Within PBEsol+DMFT, C1 Nb1 Si1 Zr1 in #186 is found to have an electronic heat capacity coefficient γ of 5.212 mJ/(mol K²).

Within PBEsol+DMFT, Ge1 Nb1 Sc1 in #129 is found to have an electronic heat capacity coefficient γ of 10.260 mJ/(mol K²).

Au1 V2 in #139 was studied in PBEsol+DMFT, where its electronic heat capacity coefficient γ equals 6.264 mJ/(mol K²).

Within PBEsol+DMFT, ZrFeSb in P63mc is found to have an electronic heat capacity coefficient γ of 17.352 mJ/(mol K²).